Simulation summary

crystal  space group  theory  remark  p-type doping limit above the VBM [eV]  n-type doping limit below the CBM [eV]
PdTiO<sub>4</sub>  I4<sub>1</sub>md  r²SCAN with HSE06 band edges  only lower bounds  0.72  -0.16
GaAl<sub>2</sub>Sb<sub>3</sub>  Cc  r²SCAN+rVV10 with HSE06 band edges  -  -0.64  0.15